hexagonal Hf3Rh2CuAl3 (P-62m); r²SCAN; cell volume (Z = 1) 149.0 Å³
hexagonal Pb2Bi (P6_3/mmc); PBE; conventional cell volume (Z = 2) 195.4 Å³
cubic Sc2AlHg (Fm-3m); MS0; cell volume V (16 atoms) 330.8 Å³
Ca2TlIO6 (R3); r²SCAN; unit cell volume (hexagonal axes) 464.6 Å³; number of formula units Z 3; volume per atom 15.49 Å³